Calculations on Ca₂AgZn₁₆ (R3m) with DFT (r2SCAN) yield a formation energy relative to the convex hull of 14 meV/atom, an E_coh per atom of 1.81 eV/atom, a DOS at EF of 0.29 per eV per atom, a Sommerfeld parameter γ from the bare DOS at EF of 12.9 mJ/(mol K²) and a volumetric mass density of 6.76 g/cm3. Calculations on Y₄CuZn₃ (P4/mmm) with DFT (r2SCAN) yield a formation energy relative to the convex hull of 7 meV/atom, an E_coh per atom of 3.44 eV/atom, a DOS at EF of 0.81 per eV per atom, a Sommerfeld parameter γ from the bare DOS at EF of 15.28 mJ/(mol K²) and a volumetric mass density of 5.76 g/cm3. With DFT (r2SCAN), we obtain for Mg₂PdSn₂ (C2/m) a formation energy relative to the convex hull of 71 meV/atom, an E_coh per atom of 3.15 eV/atom, a DOS at EF of 0.33 per eV per atom, a Sommerfeld parameter γ from the bare DOS at EF of 3.85 mJ/(mol K²), a volumetric mass density of 5.91 g/cm3 and an E_form (SOC) of -0.336 eV/atom. Calculations on Ti₁₃Se₂₄ (P-1) with DFT (r2SCAN) yield a formation energy relative to the convex hull of 0.0 meV/atom, an E_coh per atom of 4.60 eV/atom, a DOS at EF of 0.41 per eV per atom, a Sommerfeld parameter γ from the bare DOS at EF of 35.9 mJ/(mol K²) and a volumetric mass density of 5.11 g/cm3. Calculations on IrCo3CuAl3 (P4mm) with PBEsol+DMFT yield a linear specific heat coefficient γ of 86.72 mJ/(mol K²). With DFT (r2SCAN), we obtain for YMgRh₄Sb₂ (R-3m) a formation energy relative to the convex hull of 77 meV/atom, an E_coh per atom of 4.76 eV/atom, a DOS at EF of 0.53 per eV per atom, a Sommerfeld parameter γ from the bare DOS at EF of 9.92 mJ/(mol K²), a volumetric mass density of 9.14 g/cm3 and an E_form (SOC) of -0.668 eV/atom. With DFT (r2SCAN), we obtain for Y₂AgSi₂ (P4/mbm) a formation energy relative to the convex hull of 38 meV/atom, an E_coh per atom of 4.80 eV/atom, a DOS at EF of 0.50 per eV per atom, a Sommerfeld parameter γ from the bare DOS at EF of 5.90 mJ/(mol K²) and a volumetric mass density of 5.44 g/cm3. Measurements on GdB2 (P6/mmm) find a density of 7.92 g/cm³ (hexagonal, theoretical density). Calculations on AlB2-type GdB₂ with DFT (r2SCAN) yield a formation energy relative to the convex hull of 64 meV/atom, an E_coh per atom of 5.99 eV/atom, a DOS at EF of 0.42 per eV per atom, a Sommerfeld parameter γ from the bare DOS at EF of 2.97 mJ/(mol K²) and a volumetric mass density of 7.96 g/cm3. Calculations on HoCrO₄ (I4₁22) with r²SCAN+U yield a S_vib at 50 K of 7.8 J/(mol K), a S_vib at 100 K of 31.8 J/(mol K), a S_vib at 200 K of 82.2 J/(mol K), a S_vib at 298 K of 123.0 J/(mol K), a S_vib at 600 K of 211.2 J/(mol K) and a S_vib at 1000 K of 283.2 J/(mol K). Calculations on Nb₂V₁₀Au₃Hg (Fmm2) (double counting: fixed, bands: r2scan, kelvin: 600) with r²SCAN+DMFT at 600 K with a fixed double counting yield a magnetic-ion share of the DMFT DOS at the gap edge where that share is smaller (0 if gapless or if a wide band sets the gap) of 0.00 % and an electronic heat capacity coefficient by DMFT of 112 mJ/(mol K²). With DFT (r2SCAN), we obtain for Sr₂CuAgN (P4/mmm) a formation energy relative to the convex hull of 104 meV/atom, an E_coh per atom of 3.38 eV/atom, a DOS at EF of 0.38 per eV per atom, a Sommerfeld parameter γ from the bare DOS at EF of 4.45 mJ/(mol K²) and a volumetric mass density of 5.51 g/cm3. With r²SCAN+rVV10, we obtain for La₃Au₃Sb₄ (I-43d) a S_vib at 50 K of 76 J/(mol K), a S_vib at 100 K of 196 J/(mol K), a S_vib at 200 K of 352 J/(mol K), a S_vib at 298 K of 448 J/(mol K), a S_vib at 600 K of 620 J/(mol K) and a S_vib at 1000 K of 747 J/(mol K).